DFT results

Crystal & Symmetry & Theory & Result \\
\hline
monoclinic LiNi3Si2O8 & C2/m & HSE06 & volume of the conventional unit cell (28 atoms) 252.3 Å³ \\
monoclinic KH4C2PO6 & P21 & r²SCAN & volume of the conventional unit cell 306.3 Å³; number of formula units Z 2 \\
SbSO & I4/mmm & LDA & volume of the unit cell 202.8 Å³; number of formula units Z 4 \\
tetragonal thorium technetium germanide (ThTc2Ge2) & I4/mmm & r²SCAN & unit cell volume 187.2 Å³; number of formula units Z 2 \\
orthorhombic BaAuSn intermetallic & Imm2 & PET-OMat-S (machine-learned potential) & cell volume (Z = 4) 361.9 Å³ \\
monoclinic tantalum selenide (Ta2Se3) & P21/m & HSE06 & unit cell volume 199.5 Å³; number of atoms in the cell 10; volume per atom 19.95 Å³ \\
trigonal Pd3P2S8 (palladium thiophosphate) & P-3m1 & HSE06 & cell volume V (Z = 1) 339.4 Å³ \\
In3GaAl2N6 & P3m1 & rev-vdW-DF2 & cell volume (Z = 1) 162.2 Å³; volume per atom 13.51 Å³ \\
monoclinic barium calcium plutonium oxide (Ba2CaPuO6) & P21/c & r²SCAN & unit cell volume 322.0 Å³; number of formula units Z 2 \\
BaSr2Zn & P4/mmm & r²SCAN & unit cell volume (Z = 1) 175.7 Å³ \\
AgAl5 & P4/mmm & optB88-vdW & unit-cell volume 100.6 Å³; number of formula units Z 1 \\
monoclinic ordered Cd0.25Zn0.75O & Cm & MACE-MPA-0 (machine-learned potential) & volume of the unit cell 215.4 Å³; number of atoms in the cell 16 \\
tetragonal AgCo3Al4 intermetallic & P4/mmm & vdW-DF3-opt1 & unit cell volume (Z = 1) 99.77 Å³; volume per atom 12.47 Å³ \\
monoclinic Hf2SSeTe2 & Pm & HSE06+D3(BJ) & unit cell volume 152.7 Å³; number of formula units Z 1 \\
ZrRh2Cu & I4/mmm & MS0 & unit cell volume (Z = 2) 119.2 Å³ \\
orthorhombic cobalt platinum silicide (CoPtSi2) & Pmc21 & vdW-DF-C09 & unit-cell volume (Z = 2) 106.4 Å³ \\